Simulation summary

ilmenite NiTiO3 (R-3), (10-14) surface, ending in O over 2 O; r2SCAN+U; surface formation energy: 1.12 J/m²
B2Co2Ta (P21/m, no. 11); r2SCAN meta-GGA; mean imaginary part of the interband dielectric function from 800 to 2500 nm: 36
TiMo2C2 (C2/c); r2SCAN meta-GGA; volume-normalised absorption cross-section of a small spherical particle in water over 400–700 nm: 12 μm²/μm³; volume-normalised absorption cross-section of a small spherical particle in water over 700–1350 nm: 4.2 μm²/μm³
Hf2B3C (Imm2), -1% uniaxial strain along [010]; r2SCAN meta-GGA; mean atomic volume: 9.5 Å³/atom
CdNiO4Sn (Imma, no. 74); r2SCAN+U; electron effective mass: 0.26 m_e
pseudowollastonite (monocalcium silicate) (C2/c, no. 15); r2SCAN meta-GGA; formation enthalpy: -3.26 eV per atom [expt.: CaSiO3 (phase not stated): formation enthalpy -1634.9 kJ/mol (single crystal, 298 K)]
As2Mn2Yb (P-3m1, no. 164); r2SCAN meta-GGA; K/G: 1.41; longitudinal sound velocity vL: 4.16 km s⁻¹; transverse sound velocity: 2.51 km s⁻¹; mean sound velocity vm: 2.77 km s⁻¹; Debye temperature: 301 K; minimum lattice thermal conductivity κ_min: 0.68 W/(m K)
Ca2IrSi2 (C2/m, no. 12); r2SCAN meta-GGA; plasma frequency: 2.93 eV; root-mean-square Fermi velocity: 4.39 ×10⁵ m/s; ρλ: 26.5 ×10⁻¹⁶ Ω m²; lowest Drude plasma frequency: 1.95 eV; ħω_p (max): 3.97 eV; resistivity–mean free path product along the best axis: 15.0 ×10⁻¹⁶ Ω m²
amorphous Si65Al35 oxide; r2SCAN meta-GGA (remark: a learned potential made the glass); E_form: -2.960 eV per atom
Ga2Mg2Pd3 (C2/m, no. 12); r2SCAN meta-GGA; plasma frequency: 5.77 eV; root-mean-square Fermi velocity: 8.69 ×10⁵ m/s; ρλ: 13.5 ×10⁻¹⁶ Ω m²; lowest Drude plasma frequency: 4.92 eV; ħω_p (max): 6.49 eV; resistivity–mean free path product along the best axis: 11.1 ×10⁻¹⁶ Ω m²
InSe3Si (P-31m, no. 162), selenium vacancy; DD-RSH-CAM; charge-state transition level (2+/+) referenced to the VBM: 0.61 eV; charge-state transition level (2+/+) under the CBM: 1.30 eV; charge-state transition level (+/0) referenced to the VBM: 0.91 eV; charge-state transition level (+/0) under the CBM: 1.00 eV
BaLaSn2Zn2 (P-3m1, no. 164); DFT (PBEsol); DOS near EF (about ±0.2 eV): 0.509 states/eV per atom; Hill shear modulus: 32.41 GPa; Hill-averaged Young's modulus: 80.21 GPa; elastic modulus C11: 112.4 GPa; elastic modulus C12: 24.37 GPa; elastic modulus C13: 34.42 GPa
KNaSrCl4 (Imma); r2SCAN+rVV10 shifted to the HSE06 gap; long-wavelength limit of the optical refractive index n∞: 1.58; electronic contribution to the dielectric constant: 2.50; 589 nm refractive index: 1.60; birefringence Δn at long wavelengths: 0.015; birefringence Δn at 589 nm: 0.016; reciprocal dispersive power: 48
Ba4InSbO8 (Cmmm), at 600 K; r2SCAN meta-GGA; ω at 50% κph accumulation: 52 cm⁻¹; ω at 90% κph accumulation: 247 cm⁻¹
cubic ZnS(110) deposited on rhombohedral LaAlO3(10-14); r2SCAN+rVV10; interface separation energy: 1.37 J/m²; minimum distance across the interface d_min: 1.99 angstrom; interface dipole: 1.26 eV
weberite-type calcium pyroantimonate; r2SCAN meta-GGA; stiffness coefficient c44: 100 GPa; stiffness coefficient c55: 84.6 GPa; stiffness coefficient c66: 110 GPa